Computed values

Within LAK, N4NbZr3 [#65] is found to have a unit cell volume (Z = 2) of 192.7 Å³.

BiLa2Pt2Sb [#115] was studied in r2SCAN, where its unit cell volume (6 atoms) equals 163.5 Å³.

Within PBEsol, Ni2In-type F2Sr [#194] is found to have a cell volume (Z = 2) of 83.02 Å³ and a volume per atom of 13.84 Å³.

Within rVV10, CdPSeTe2 [#12] is found to have a volume of the unit cell (20 atoms) of 595.3 Å³.

CaLiP [P63/mmc] was studied in MACE-MPA-0 (machine-learned potential), where its conventional cell volume equals 115.9 Å³ and its number of atoms in the cell equals 6.

O2Pb [#62] was studied in MACE-MPA-0 (machine-learned potential), where its unit cell volume equals 166.4 Å³ and its number of formula units Z equals 4.

Within PBE, GeO6Si2 [#5] is found to have a unit cell volume (Z = 2) of 245.9 Å³.

Within PET-MAD-S 1.6 (machine-learned potential), L12 Pt3Pb [Pm-3m] is found to have a unit cell volume of 69.36 Å³ and a number of formula units Z of 1.

AsGa2Sb [#115] was studied in r2SCAN, where its conventional cell volume equals 205.7 Å³, its number of formula units Z equals 2 and its volume per atom equals 25.71 Å³.

Within PET-OMAD-S (machine-learned potential), TaNbN2 [P-6m2] is found to have a unit cell volume of 42.62 Å³ and a number of formula units Z of 1.

Ni4ScSi4 [#123] was studied in r2SCAN, where its conventional cell volume (Z = 1) equals 133.7 Å³.

Within PET-OMat-S (machine-learned potential), YSc2AlN4 [Pmmm] is found to have a volume of the conventional unit cell of 93.22 Å³ and a number of atoms in the cell of 8.